DFT results

r2SCAN+rVV10 run on C₁₀H₁₀O₅Pb in P-1 finished: calculated band gap of the monolayer = 4.18 eV, calculated monolayer direct band gap = 4.21 eV, calculated SOC-included band gap Eg of the monolayer = 4.17 eV